Calculated properties

At the SCAN+rVV10 level, MnHgTe$_2$ [R$\bar{3}$m, rhombohedral] (spins up-up-down-down) (remark: doubtful) shows an energy relative to the solution from a ferromagnetic initial guess of 103.2 meV per Mn atom.